Simulation summary

Q: What does r²SCAN give for YAu2O4 (C2/c)?
A: The conduction-band density-of-states effective mass is 4.3 m0, the CB effective density of states at 300 K is 2.2e+20 per cm³, the ΔE to next CB (same spin) is 0.00 eV, the hole effective mass is 8.0 m0, the m*_DOS,h is 9.2 m0 and the valence-band effective DOS at 300 K is 7e+20 per cm³.

Task: estimate the r²SCAN result for a (110)-oriented tetragonal ordered CuGa₀.₅Al₀.₅S₂ surface (I4̄) (CuAlS₂ termination above CuGaS₂, from the bulk band edges).
Answer: surface ionisation energy 5.50 eV

Q: What does HSE06 give for MnPt3O8 (Pmc21)?
A: The atomic volume is 11.0 Å³ per atom.

Task: estimate the HSE06 result for orthorhombic Ba₂ZnO₃ (Pnma) (on the lattice of Sr2ZnO3).
Answer: computed E_gap 4.00 eV

Q: What does HSE06 give for monoclinic PdSnSe₃ (C2/m)?
A: The ε_∞ is 8.51, the refractive index n is 2.92, the birefringence is 0.713, the sub-gap reflectivity R is 0.239 and the electronic polarizability α_e is 22.6 Å³ per formula unit.

Q: What does PBEsol give for monoclinic Rb₂SrCd₂S₄ (C2/m)?
A: The frequency of the lowest Γ-point optical mode (negative values denote imaginary frequencies) is 46.02 1/cm, the orientationally averaged electronic relative permittivity ε_r,∞ is 4.581 and the direction-averaged n(0) is 2.140.

Task: estimate the r2SCAN + spin-orbit coupling result for Cu2ZnSiSe2S2 (Fmm2).
Answer: intrinsic Seebeck coefficient at 900 K with DOS scattering -655 μV K⁻¹

Q: What does r²SCAN give for orthorhombic TiCoNiIr (Pmmm)?
A: The distance between the nearest cobalt and iridium atoms is 2.60 Å and the distance between the nearest titanium and nickel atoms is 2.60 Å.

Task: estimate the r2SCAN+rVV10 result for triclinic C₂₃H₃₂N₄ (P1).
Answer: energy above the hull (EAH) 154 meV per atom, cohesion energy 4.65 eV per atom and mass per unit volume 1.23 g/cc

Q: What does r²SCAN give for rhombohedral KIrS₂ (R3̄m)?
A: The distance between the nearest iridium and sulfur atoms is 2.41 Å and the distance between the nearest potassium and sulfur atoms is 3.10 Å.

Q: What does r²SCAN give for orthorhombic La₂Pt₃Sb (Fmmm)?
A: The antimony 5s occupation number per atom is 1.5, the DOS-weighted average of E − E_F over occupied Sb 5s states is -9.89 eV, the antimony 5p occupation number per atom is 3.5 and the DOS-weighted average of E − E_F over occupied Sb 5p states is -3.27 eV.

Task: estimate the HSE06 result for the (100) surface of Sr2BN2F (Pnma) (ending in Sr over F, from the bulk band edges).
Answer: conduction band minimum below the vacuum level -0.28 eV

Task: estimate the r²SCAN result for tetragonal NbV₂Co₉ (P4/mmm).
Answer: average partial charge on niobium by Bader partitioning 1.21 e, average partial charge on vanadium by Bader partitioning 1.09 e and average partial charge on cobalt by Bader partitioning -0.38 e

Task: estimate the HSE06 result for a neutral aluminum vacancy (site 1 of 3) in rhombohedral Al₇P₄Sb₃ (R3) (42-atom cell, from the pure elements) (remark: doubtful: it includes the strain energy of another functional's geometry).
Answer: formation energy E_f 5.54 eV

Q: What does r²SCAN give for monoclinic Sr₃Ag₂Si₄ (C2/m)?
A: The enthalpy of formation is -0.45 eV per atom.

Q: What does PET-OMat-S (machine-learned potential) give for RbKCu2H4 (F-43m)?
A: The enthalpy of formation is -0.10 eV per atom.

Q: What does PET-OMat-S+D3(BJ) (machine-learned potential) give for Al4S4IClBr2 (P1)?
A: The enthalpy of formation is -1.25 eV per atom.

Q: What does r²SCAN give for monoclinic NbO₂F (niobium dioxyfluoride) (C2/c)?
A: The computed E_g^dir is 3.00 eV.
Experimentally, NbO2F (ReO3 type, Pm-3m) has an optical gap of 3.1 eV (diffuse reflectance).

Task: estimate the r²SCAN result for PtNiSi (P4/nmm).
Answer: enthalpy of formation -0.66 eV per atom

Task: estimate the r²SCAN result for tetragonal AgCu₂I₄ (P4̄2m) (-2.4% biaxial strain in the (001) plane).
Answer: frequency of the lowest Γ-point optical mode (negative values denote imaginary frequencies) 40.29 1/cm

Task: estimate the PET-OMAD-S+D3(BJ) (machine-learned potential) result for rhombohedral B₄PAsSb₂ (R3m) (-1% uniaxial strain along [11-20]).
Answer: frequency of the lowest Γ-point optical mode (negative values denote imaginary frequencies) 73.88 1/cm

Task: estimate the PBEsol result for K2NiH4 (I4/mmm).
Answer: elastic constant C33 35.86 GPa, elastic constant C44 7.82 GPa, ν_H 0.283, longitudinal wave speed c_L in a polycrystal 3.784 km s⁻¹, speed of sound (shear waves, polycrystal) 2.081 km s⁻¹ and Debye characteristic temperature from elastic data 269.3 K

Q: What does r2SCAN+rVV10 give for C5H4MnN2O5 (P21)?
A: The electron effective mass parallel to the layers is 7.8 m0, the conduction-band density-of-states effective mass is 9.2 m0, the CB effective density of states at 300 K is 6.9e+20 per cm³, the ΔE to next CB (same spin) is 0.04 eV, the m*_DOS,h is 22 m0 and the valence-band effective DOS at 300 K is 2.6e+21 per cm³.

Q: What does SG4 give for tetragonal NbPd₅Zn (P4/mmm)?
A: The enthalpy of formation is -0.39 eV per atom.